First-principles data

AlO4W in C2/m, phosphorus substituting for oxygen (site 3 of 3), 1 in 24; r²SCAN; theoretical highest occupied to lowest unoccupied eigenvalue gap: 0.141 eV